Simulation summary

- silver zinc gallium selenide (AgZn2GaSe4) (space group Pm): HSE06 + spin-orbit coupling undoped conductivity over relaxation time (third, 300 K) 2.5e-05 ×10¹⁸ per Ω m s, undoped conductivity over relaxation time (third, 600 K) 0.013 ×10¹⁸ per Ω m s, undoped conductivity over relaxation time (third, 900 K) 0.14 ×10¹⁸ per Ω m s
- HgAg2SiSe3S (space group Cm): r2SCAN + spin-orbit coupling (remark: The undoped crystal's own electrons and holes change the coefficient by 10 μV/K or more up to 10¹⁸ per cm³ at 600 K and up to 10¹⁹ at 900 K, and the second set's often at heavier doping and lower temperature too. Those values, of which some even have their sign reversed, hang on the gap, and on giving electrons and holes the same relaxation time. r2SCAN usually makes a gap too narrow. HSE06 gives these bands a gap of 1.21 eV) undoped conductivity over relaxation time (best conducting, 600 K) 0.013 ×10¹⁸ per Ω m s, undoped conductivity over relaxation time (best conducting, 900 K) 0.20 ×10¹⁸ per Ω m s, undoped conductivity over relaxation time (second, 600 K) 0.0067 ×10¹⁸ per Ω m s, undoped conductivity over relaxation time (second, 900 K) 0.099 ×10¹⁸ per Ω m s, undoped conductivity over relaxation time (third, 600 K) 0.0056 ×10¹⁸ per Ω m s, undoped conductivity over relaxation time (third, 900 K) 0.089 ×10¹⁸ per Ω m s